Simulation summary

HfNi15 [P4/mmm, no. 123] | r2SCAN + spin-orbit coupling | net spin magnetization: 0.61 T
Hf5FeCo4 [P4/mmm, no. 123] | r2SCAN + spin-orbit coupling | net spin magnetization: 0.30 T
Fe5Co3 [Immm, no. 71] | r2SCAN + spin-orbit coupling | net spin magnetization: 2.48 T
MnAl [I4_1/amd, no. 141] | r2SCAN + spin-orbit coupling | net spin magnetization: 1.27 T; vs lab value: MnAl (phase not stated): saturation magnetisation = 0.73 T
Y2CoPd [P4/mmm, no. 123] | r2SCAN + spin-orbit coupling | net spin magnetization: 0.12 T
NiPt6Cu5 [P2/m, no. 10] | r2SCAN + spin-orbit coupling | net spin magnetization: 0.14 T
HfCo4Zn8 [I4/mmm, no. 139] | r2SCAN + spin-orbit coupling | net spin magnetization: 0.38 T
MgNi9Ge2 [P4/mmm] | r2SCAN + spin-orbit coupling | net spin magnetization: 0.19 T
Fe5Co [P2/m, no. 10] | r2SCAN + spin-orbit coupling | net spin magnetization: 2.53 T
Mn3Ni12Zn [P4/mmm, no. 123] | r2SCAN + spin-orbit coupling | net spin magnetization: 1.16 T
Ni5RhCu2 [Immm] | r2SCAN + spin-orbit coupling | net spin magnetization: 0.52 T
VFe14Co [Cmmm, no. 65] | r2SCAN + spin-orbit coupling | net spin magnetization: 2.20 T